Computed values

With DFT (r2SCAN), we obtain for thortveitite-type Sc2Si2O7 a total spin moment per formula unit of 0.00 μB. Calculations on W6MoReSi16 in Pmma, orthorhombic with DFT (r2SCAN) yield a magnetic moment per formula unit of 0.00 μB. Calculations on VAu in P4/nmm, tetragonal with DFT (PBEsol) yield a magnetic moment of 0.41 μB per formula unit. With DFT (PBEsol), we obtain for MnFeZn4 in Immm, orthorhombic (remark: another spin order may be lower) a net moment per formula unit of 5.19 μB. With DFT (r2SCAN), we obtain for Lu2W3O12 in R-3c, rhombohedral a total magnetic moment per formula unit of 0.00 μB. Calculations on Co3Ga in Pm-3m, cubic with DFT (r2SCAN) (remark: the magnetic order is undecided) yield a magnetic moment of 4.99 μB/formula unit. With DFT (r2SCAN), we obtain for Hf4MnN2 in Cmcm a magnetic moment of 0.00 μB/formula unit. Calculations on Li3UO4 in I4/mmm, tetragonal with PBEsol+SOC (remark: other calculations of this phase find no net moment) yield a net magnetic moment of 0.83 μB per formula unit. Calculations on K3Cu3As2 in R-3m, rhombohedral with DFT (r2SCAN) yield a magnetic moment of 0.00 μB per formula unit. With r2SCAN+rVV10, we obtain for Y6As5S in P3112, trigonal a net magnetisation of 0.00 μB per formula unit. With HSEsol, we obtain for Cu2Al2Se3S in C2, monoclinic a total magnetic moment per formula unit of 0.00 μB. Calculations on Li3TbBi2 in P-3m1 with DFT-LDA (remark: other calculations of this phase find no net moment) yield a magnetic moment of 5.85 μB/formula unit. Calculations on NaAlSnS4 in I-4, tetragonal with r2SCAN+rVV10 yield a total magnetic moment per formula unit of 0.00 μB. Calculations on Cs2KMnF7 in P4/mbm, tetragonal with DFT (r2SCAN) (remark: another spin order may be lower) yield a net magnetisation of 3.00 μB per formula unit. Calculations on BaSrPb6 in R-3m, rhombohedral with DFT (r2SCAN) yield a total magnetic moment per formula unit of 0.00 μB. Calculations on La2Pt2AsP in P-3m1, trigonal with DFT (r2SCAN) yield a total spin moment of 0.00 μB/formula unit. Calculations on Fe2MnGa in Fm-3m, cubic with revPBE+D3 (remark: in its own antiferromagnetic order) yield a net magnetic moment of 0.00 μB per formula unit. With DFT (PBEsol), we obtain for RuCo6 in C2/m, monoclinic (remark: doubtful; another spin order may be lower) a total magnetic moment of 9.00 μB/formula unit. With HISS, we obtain for Cr3Au5 in Cmmm (remark: not the ground state) a magnetic moment per formula unit of 13.73 μB. With DFT (r2SCAN), we obtain for MoGaB in Cmcm, orthorhombic a magnetic moment of 0.00 μB/formula unit. Calculations on Co3PtAl4 in Im-3m, cubic with DFT (r2SCAN) (remark: another spin order may be lower) yield a total magnetic moment per formula unit of 1.91 μB. With DFT (PBE), we obtain for NdB6 in Pm-3m, cubic (remark: 4f moments left out) a net moment per formula unit of 0.00 μB. With DFT (PBE), we obtain for Be(BH4)H in I212121, orthorhombic a magnetic moment of 0.00 μB/formula unit. With r2SCAN+U, we obtain for CeBi2O4Br in P4/mmm, tetragonal a total spin moment per formula unit of 0.00 μB.